Computed values

## monoclinic CsSb2F7 (010) surface in No. 15, outermost layer 2 F, subsurface F
r2SCAN meta-GGA results
surface energy: 0.15 J/m2

## monoclinic YAl3N4 in No. 8, Mg dopant on an Al site, lattice site 2a (0.75 0 0.41), growth environment most favourable for its incorporation
r2SCAN with HSE06 band edges results
remark: further charges may be stable
formation energy with Fermi level in mid gap: 0.12 eV